DFT results

Compound, Symmetry, System, Functional, Electron-phonon-coupling-weighted log-average phonon energy [meV], "r2SCAN London penetration depth λ_L in the clean limit, including any SOC correction [nm]", "ξ_0 (clean limit, r2SCAN + any SOC correction) [nm]", "r2SCAN Fermi-surface spread of the superconducting gap Δ_k, including any spin-orbit correction [%]", r2SCAN λ⟨ω²⟩ with spin-orbit correction where applied [meV²]
ScBe2B, "Cmcm, orthorhombic", spin-orbit: if heavy, r2SCAN, 41.5, 41, 313, 91, 1163